Simulation summary

manganese platinum sulfide (MnPtS4) [C2/m] was studied in r2SCAN+rVV10, where its cohesive energy with SOC equals 4.14 eV/atom.
Within r²SCAN, yttrium tantalum oxide (Y3TaO7) [P1] is found to have a cohesive energy with SOC of 7.21 eV/atom.
La2Ir intermetallic [Cmc21] was studied in r²SCAN, where its cohesive energy with SOC equals 5.32 eV/atom.
lanthanum rhodium iridium oxide (LaRhIrO6) [P-31c] was studied in r²SCAN, where its cohesive energy with SOC equals 5.31 eV/atom.
TaNS [R-3m] was studied in r2SCAN+rVV10, where its cohesive energy with SOC equals 6.51 eV/atom.
Within r²SCAN, sodium tungsten nitride (Na3WN3) [Cc] is found to have a cohesive energy with SOC of 4.20 eV/atom.
Within r²SCAN, TiTa2Rh3 intermetallic [Cmmm] is found to have a cohesive energy with SOC of 6.50 eV/atom.
Within r²SCAN, TaNiIrZn intermetallic [I-4m2] is found to have a cohesive energy with SOC of 5.45 eV/atom.
Within r²SCAN, yttrium tungsten oxide (Y6WO12) [R-3] is found to have a cohesive energy with SOC of 7.11 eV/atom.
Within r²SCAN, PtCrHfO6 [P42nm] is found to have a cohesive energy with SOC of 5.66 eV/atom.